Computed values

r²SCAN run on glassy Al₀.₅₄Sc₀.₂₈La₀.₁₈O₁.₅ (remark: a learned potential made the glass) finished: DC dielectric constant = 14.440